First-principles data

Task: estimate the r²SCAN+SOC result for electron carriers in Ba8In8O19 [Cm].
Answer: Seebeck coefficient at 300 K (doping 1e+18 per cm³) -417 μV/K, Seebeck coefficient at 300 K (doping 1e+19 per cm³) -225 μV/K, Seebeck coefficient at 300 K (doping 1e+20 per cm³) -75 μV/K and Seebeck coefficient at 300 K (doping 1e+21 per cm³) -11 μV/K

Q: What does HSE06+SOC give for electron carriers in Sn2B2O5 [P1]?
A: The Seebeck coefficient at 300 K (doping 1e+18 per cm³) is -534 μV/K, the Seebeck coefficient at 300 K (doping 1e+19 per cm³) is -338 μV/K, the Seebeck coefficient at 300 K (doping 1e+20 per cm³) is -156 μV/K and the Seebeck coefficient at 300 K (doping 1e+21 per cm³) is -49 μV/K.

Task: estimate the HSE06+SOC result for electron carriers in Cu2CdGeTeS3 [Cm].
Answer: Seebeck coefficient at 300 K (doping 1e+18 per cm³) -260 μV/K, Seebeck coefficient at 300 K (doping 1e+19 per cm³) -99 μV/K and Seebeck coefficient at 300 K (doping 1e+20 per cm³) -45 μV/K

Q: What does HSE06+SOC give for electron carriers in TiRuRhGa [F-43m]?
A: The Seebeck coefficient at 300 K (doping 1e+18 per cm³) is -36 μV/K, the Seebeck coefficient at 300 K (doping 1e+19 per cm³) is -263 μV/K, the Seebeck coefficient at 300 K (doping 1e+20 per cm³) is -222 μV/K and the Seebeck coefficient at 300 K (doping 1e+21 per cm³) is -61 μV/K.

Q: What does HSE06+SOC give for hole carriers in Ba2Bi2O2Se3 [C2/m]?
A: The Seebeck coefficient at 300 K (doping 1e+18 per cm³) is 476 μV/K, the Seebeck coefficient at 300 K (doping 1e+19 per cm³) is 286 μV/K, the Seebeck coefficient at 300 K (doping 1e+20 per cm³) is 132 μV/K and the Seebeck coefficient at 300 K (doping 1e+21 per cm³) is 42 μV/K.

Q: What does r²SCAN+SOC give for hole carriers in BiZrO4 [P-1] (remark: The undoped crystal's own electrons and holes change the coefficient by 10 μV/K or more up to 10¹⁸ per cm³ at 900 K, and the second set's often at heavier doping and lower temperature too. Those values hang on the gap, and on giving electrons and holes the same relaxation time. r2SCAN usually makes a gap too narrow. HSE06 gives these bands a gap of 2.26 eV)?
A: The Seebeck coefficient at 300 K (doping 1e+18 per cm³) is 707 μV/K, the Seebeck coefficient at 300 K (doping 1e+19 per cm³) is 509 μV/K, the Seebeck coefficient at 300 K (doping 1e+20 per cm³) is 314 μV/K and the Seebeck coefficient at 300 K (doping 1e+21 per cm³) is 128 μV/K.

Q: What does HSE06+SOC give for hole carriers in Ca5Mo2N7 [P-1]?
A: The Seebeck coefficient at 300 K (doping 1e+18 per cm³) is 675 μV/K, the Seebeck coefficient at 300 K (doping 1e+19 per cm³) is 476 μV/K, the Seebeck coefficient at 300 K (doping 1e+20 per cm³) is 277 μV/K and the Seebeck coefficient at 300 K (doping 1e+21 per cm³) is 74 μV/K.

Q: What does r²SCAN+SOC give for electron carriers in ZrCuSiP [P4/nmm] (remark: The undoped crystal's own electrons and holes change the coefficient by 10 μV/K or more up to 10²¹ per cm³ at 300 K, up to 10²¹ at 600 K and up to 10²¹ at 900 K, and the second set's often at heavier doping and lower temperature too. Those values hang on the overlap, and on giving electrons and holes the same relaxation time. r2SCAN can close a real gap. HSE06 gives these bands no gap)?
A: The Seebeck coefficient at 300 K (doping 1e+18 per cm³) is -7 μV/K, the Seebeck coefficient at 300 K (doping 1e+19 per cm³) is -7 μV/K and the Seebeck coefficient at 300 K (doping 1e+21 per cm³) is -3 μV/K.

Task: estimate the HSE06+SOC result for electron carriers in Ba3ZnO4 [R-3c].
Answer: Seebeck coefficient at 300 K (doping 1e+18 per cm³) -556 μV/K, Seebeck coefficient at 300 K (doping 1e+19 per cm³) -358 μV/K, Seebeck coefficient at 300 K (doping 1e+20 per cm³) -168 μV/K and Seebeck coefficient at 300 K (doping 1e+21 per cm³) -39 μV/K

Q: What does HSE06+SOC give for electron carriers in Sr3Ge2B6O16 [P-1]?
A: The Seebeck coefficient at 300 K (doping 1e+18 per cm³) is -426 μV/K, the Seebeck coefficient at 300 K (doping 1e+19 per cm³) is -233 μV/K, the Seebeck coefficient at 300 K (doping 1e+20 per cm³) is -80 μV/K and the Seebeck coefficient at 300 K (doping 1e+21 per cm³) is -17 μV/K.

Task: estimate the HSE06+SOC result for electron carriers in GaAlSb2 [P-4m2].
Answer: Seebeck coefficient at 300 K (doping 1e+18 per cm³) -312 μV/K, Seebeck coefficient at 300 K (doping 1e+19 per cm³) -136 μV/K and Seebeck coefficient at 300 K (doping 1e+20 per cm³) -51 μV/K

Q: What does HSE06+SOC give for electron carriers in Ca2Zn2P3 [C2/m]?
A: The Seebeck coefficient at 300 K (doping 1e+18 per cm³) is -512 μV/K, the Seebeck coefficient at 300 K (doping 1e+19 per cm³) is -316 μV/K and the Seebeck coefficient at 300 K (doping 1e+20 per cm³) is -131 μV/K.

Q: What does HSE06+SOC give for hole carriers in baddeleyite-type TaON?
A: The Seebeck coefficient at 300 K (doping 1e+18 per cm³) is 690 μV/K, the Seebeck coefficient at 300 K (doping 1e+19 per cm³) is 492 μV/K, the Seebeck coefficient at 300 K (doping 1e+20 per cm³) is 299 μV/K and the Seebeck coefficient at 300 K (doping 1e+21 per cm³) is 137 μV/K.

Task: estimate the HSE06+SOC result for electron carriers in BaSi2 [P4332].
Answer: Seebeck coefficient at 300 K (doping 1e+18 per cm³) -590 μV/K, Seebeck coefficient at 300 K (doping 1e+19 per cm³) -398 μV/K, Seebeck coefficient at 300 K (doping 1e+20 per cm³) -208 μV/K and Seebeck coefficient at 300 K (doping 1e+21 per cm³) -63 μV/K

Q: What does HSE06 give for electron carriers in TbCuPb [P63mc]?
A: The Seebeck coefficient at 300 K (doping 1e+18 per cm³) is -11 μV/K, the Seebeck coefficient at 300 K (doping 1e+19 per cm³) is -11 μV/K, the Seebeck coefficient at 300 K (doping 1e+20 per cm³) is -11 μV/K and the Seebeck coefficient at 300 K (doping 1e+21 per cm³) is -11 μV/K.

Task: estimate the r²SCAN+SOC result for electron carriers in BaTi2O5 [Pnma].
Answer: Seebeck coefficient at 300 K (doping 1e+18 per cm³) -613 μV/K, Seebeck coefficient at 300 K (doping 1e+19 per cm³) -415 μV/K, Seebeck coefficient at 300 K (doping 1e+20 per cm³) -224 μV/K and Seebeck coefficient at 300 K (doping 1e+21 per cm³) -69 μV/K

Q: What does r²SCAN+SOC give for hole carriers in NbSb2 [C2/m] (remark: The undoped crystal's own electrons and holes change the coefficient by 10 μV/K or more up to 10²⁰ per cm³ at 300 K, up to 10²¹ at 600 K and up to 10²¹ at 900 K, and the second set's often at heavier doping and lower temperature too. Those values, of which some even have their sign reversed, hang on the overlap, and on giving electrons and holes the same relaxation time. HSE06 gives these bands no gap)?
A: The Seebeck coefficient at 300 K (doping 1e+18 per cm³) is -4 μV/K, the Seebeck coefficient at 300 K (doping 1e+19 per cm³) is -3 μV/K, the Seebeck coefficient at 300 K (doping 1e+20 per cm³) is 6 μV/K and the Seebeck coefficient at 300 K (doping 1e+21 per cm³) is 30 μV/K.

Task: estimate the HSE06+SOC result for electron carriers in Ca2AsPO7 [Cm].
Answer: Seebeck coefficient at 300 K (doping 1e+18 per cm³) -416 μV/K, Seebeck coefficient at 300 K (doping 1e+19 per cm³) -225 μV/K and Seebeck coefficient at 300 K (doping 1e+20 per cm³) -75 μV/K

Q: What does HSE06+SOC give for electrons in C20H12FeN8Pd [P-1] (remark: The electrons are so heavy that they may hop rather than move in bands, which the calculation assumes)?
A: The Seebeck coefficient at 300 K (doping 1e+18 per cm³) is -735 μV/K, the Seebeck coefficient at 300 K (doping 1e+19 per cm³) is -536 μV/K, the Seebeck coefficient at 300 K (doping 1e+20 per cm³) is -336 μV/K and the Seebeck coefficient at 300 K (doping 1e+21 per cm³) is -124 μV/K.

Q: What does HSE06+SOC give for electron carriers in SrLaMgNbO6 [I-4]?
A: The Seebeck coefficient at 300 K (doping 1e+18 per cm³) is -710 μV/K, the Seebeck coefficient at 300 K (doping 1e+19 per cm³) is -512 μV/K, the Seebeck coefficient at 300 K (doping 1e+20 per cm³) is -315 μV/K and the Seebeck coefficient at 300 K (doping 1e+21 per cm³) is -131 μV/K.

Task: estimate the r²SCAN+SOC result for holes in Li2SnTeO6 [Pnn2].
Answer: Seebeck coefficient at 300 K (doping 1e+18 per cm³) 659 μV/K, Seebeck coefficient at 300 K (doping 1e+19 per cm³) 461 μV/K, Seebeck coefficient at 300 K (doping 1e+20 per cm³) 266 μV/K and Seebeck coefficient at 300 K (doping 1e+21 per cm³) 99 μV/K

Task: estimate the r²SCAN+SOC result for electron carriers in clinopyroxene ZnSiO3 [C2/c].
Answer: Seebeck coefficient at 300 K (doping 1e+18 per cm³) -384 μV/K, Seebeck coefficient at 300 K (doping 1e+19 per cm³) -195 μV/K and Seebeck coefficient at 300 K (doping 1e+20 per cm³) -59 μV/K

Q: What does r²SCAN+SOC give for electron carriers in AgNO2 [Imm2] (remark: The undoped crystal's own electrons and holes change the coefficient by 10 μV/K or more up to 10¹⁸ per cm³ at 900 K, and the second set's often at heavier doping and lower temperature too. Those values hang on the gap, and on giving electrons and holes the same relaxation time. r2SCAN usually makes a gap too narrow. HSE06 gives these bands a gap of 2.65 eV)?
A: The Seebeck coefficient at 300 K (doping 1e+18 per cm³) is -662 μV/K, the Seebeck coefficient at 300 K (doping 1e+19 per cm³) is -464 μV/K, the Seebeck coefficient at 300 K (doping 1e+20 per cm³) is -271 μV/K and the Seebeck coefficient at 300 K (doping 1e+21 per cm³) is -102 μV/K.

Task: estimate the r²SCAN+SOC result for electron carriers in BiRuTe [P21/c] (remark: The undoped crystal's own electrons and holes change the coefficient by 10 μV/K or more up to 10¹⁹ per cm³ at 600 K and up to 10²⁰ at 900 K, and the second set's often at heavier doping and lower temperature too. Those values hang on the gap, and on giving electrons and holes the same relaxation time. r2SCAN usually makes a gap too narrow. HSE06 gives these bands a gap of 0.76 eV).
Answer: Seebeck coefficient at 300 K (doping 1e+18 per cm³) -496 μV/K, Seebeck coefficient at 300 K (doping 1e+19 per cm³) -301 μV/K, Seebeck coefficient at 300 K (doping 1e+20 per cm³) -138 μV/K and Seebeck coefficient at 300 K (doping 1e+21 per cm³) -52 μV/K

Q: What does r²SCAN+SOC give for electron carriers in CsAuF4 [Immm]?
A: The Seebeck coefficient at 300 K (doping 1e+18 per cm³) is -735 μV/K, the Seebeck coefficient at 300 K (doping 1e+19 per cm³) is -536 μV/K, the Seebeck coefficient at 300 K (doping 1e+20 per cm³) is -337 μV/K and the Seebeck coefficient at 300 K (doping 1e+21 per cm³) is -134 μV/K.

Task: estimate the r²SCAN+SOC result for electrons in CaCu4As2 [R-3m] (remark: The undoped crystal's own electrons and holes change the coefficient by 10 μV/K or more up to 10²¹ per cm³ at 300 K, up to 10²¹ at 600 K and up to 10²¹ at 900 K, and the second set's often at heavier doping and lower temperature too. Those values hang on the overlap, and on giving electrons and holes the same relaxation time. r2SCAN can close a real gap. HSE06 gives these bands no gap).
Answer: Seebeck coefficient at 300 K (doping 1e+18 per cm³) -10 μV/K, Seebeck coefficient at 300 K (doping 1e+19 per cm³) -10 μV/K, Seebeck coefficient at 300 K (doping 1e+20 per cm³) -10 μV/K and Seebeck coefficient at 300 K (doping 1e+21 per cm³) -6 μV/K